Simulation summary

Calculations on BaB6 [Pm-3m] with DFT-r2SCAN yield a magnetic moment per formula unit of 0.00 μB. Calculations on heptachromium tricarbide [Pnma] with r²SCAN+D3 (remark: in its own antiferromagnetic order) yield a magnetic moment of 0.00 μB per formula unit.